Simulation summary

r2SCAN+rVV10 predicts that SrC₁₈ (P6̄2m) has a bulk modulus of 149 GPa.
PET-OMat-S (machine-learned potential) gives Au7Ge (Fm-3m) a bulk modulus of 107 GPa.
r2SCAN gives TiZrC₂ (R3̄m) a bulk modulus of 242 GPa.
PBEsol predicts that Mo₂NbTa (P4/mmm) has a bulk modulus of 243 GPa.
r2SCAN+rVV10 gives CeRbS₂ (R3̄m) a bulk modulus of 43 GPa.
r2SCAN gives MgZn2-type Re₂Sm a bulk modulus of 203 GPa.
r2SCAN predicts that Y6Al4Zr6N9 (P-3m1) has a bulk modulus of 162 GPa.
r2SCAN predicts that Ni₉Sc₂Ca (R3̄m) has a bulk modulus of 151 GPa.
MACE-MPA-0 (machine-learned potential) predicts that Pd₅Ni (C2/m) has a bulk modulus of 153 GPa.
r2SCAN+U+rVV10 predicts that MnRb₄Br₆ (R3̄c) has a bulk modulus of 17 GPa.
r2SCAN+rVV10 gives ThRaSbS (P4/nmm) a bulk modulus of 61 GPa.
PBEsol gives Ga₇Cu₂Sr₃ (C2/m) a bulk modulus of 61 GPa.
MACE-MPA-0 (machine-learned potential) predicts that Pd₂RbK₃H₄ (Amm2) has a bulk modulus of 20 GPa.
r2SCAN predicts that Ti4CoAg (P4/mmm) has a bulk modulus of 130 GPa.
r2SCAN gives IrCs₄O₅ (I4) a bulk modulus of 27 GPa.
r2SCAN predicts that GaPd₂Ca₂ (Immm) has a bulk modulus of 68 GPa.